Simulation summary

Mo1 S1 Se1 [Pm]
functional: PBE+D3(BJ)
volume of the unit cell (Z = 4): 221.6 Å³
volume per atom: 18.46 Å³

O2 Sn1 Sr1 [Pmmn]
functional: PBEsol
unit cell volume (Z = 2): 162.8 Å³

Al1 In5 N3 Sb3 [Pm]
functional: PBE
volume of the conventional unit cell (12 atoms): 297.8 Å³

Ca1 Mg2 Te3 [Immm]
functional: HSE06
volume of the conventional unit cell (12 atoms): 338.7 Å³

Sc15MnC8 [P3m1]
functional: r2SCAN
unit cell volume (Z = 1): 423.6 Å³

Mo1 Ta1 [Cmmm]
functional: PBE
cell volume V (Z = 2): 67.57 Å³
volume per atom: 16.89 Å³

R8 Ge [R-3]
functional: GFN1-xTB (tight binding)
cell volume (hexagonal axes): 538.2 Å³
number of atoms in the cell: 24

LuHf4N5 [R-3m]
functional: r2SCAN
volume of the conventional unit cell (hexagonal axes): 355.5 Å³
number of atoms in the cell: 30
volume per atom: 11.85 Å³

Br3 F6 K2 [C2/c]
functional: r2SCAN
unit cell volume: 1019 Å³
number of atoms in the cell: 44
volume per atom: 23.16 Å³

F3 Mn1 [I4_122]
functional: r2SCAN+U
volume of the unit cell: 634.9 Å³
number of atoms in the cell: 32

As1 Ga1 In1 P1 [I2_12_12_1]
functional: r2SCAN+rVV10
cell volume: 381.4 Å³
number of formula units Z: 4

O4 Si1 Zn2 [Fddd]
functional: r2SCAN
unit cell volume: 761.6 Å³
number of atoms in the cell: 56

Dy1 F1 O1 [F-43m]
functional: r2SCAN
unit cell volume: 154.7 Å³
number of atoms in the cell: 12

Pd3Sn [R-3m]
functional: PBEsol
unit cell volume (hexagonal axes, 12 atoms): 188.2 Å³

Lu1 Te2 Tl1 [R-3m]
functional: PBE
volume of the conventional unit cell (hexagonal axes, 12 atoms): 411.2 Å³
volume per atom: 34.27 Å³

AgCu5 [P-62m]
functional: r2SCAN
unit cell volume (Z = 1): 74.90 Å³
volume per atom: 12.48 Å³

Cr1 Mo1 O6 [P2_1/m]
functional: r2SCAN+U+rVV10
volume of the unit cell (Z = 2): 191.2 Å³
volume per atom: 11.95 Å³

As1 Ba1 P1 Ru2 [I4mm]
functional: HISS
unit cell volume (Z = 2): 202.2 Å³

Ba3Ir2CrO9 [P63/mmc]
functional: PBE+U
volume of the conventional unit cell (Z = 2): 415.5 Å³
volume per atom: 13.85 Å³

Ga2 In3 Se2 Te3 [I4/mmm]
functional: PET-OMat-S (machine-learned potential)
volume of the conventional unit cell: 546.0 Å³
number of atoms in the cell: 20
volume per atom: 27.30 Å³

C2 Ge1 W1 [P-4m2]
functional: PBE
unit cell volume (Z = 1): 52.37 Å³

C1 Ge1 Si5 Sn1 [P222]
functional: r2SCAN
conventional cell volume (Z = 1): 151.8 Å³

Br1 Co1 I1 [I2_12_12_1]
functional: r2SCAN+rVV10
cell volume V: 382.2 Å³
number of atoms in the cell: 12

LiYZnAl [F-43m]
functional: r2SCAN
unit-cell volume: 294.4 Å³
number of formula units Z: 4
volume per atom: 18.40 Å³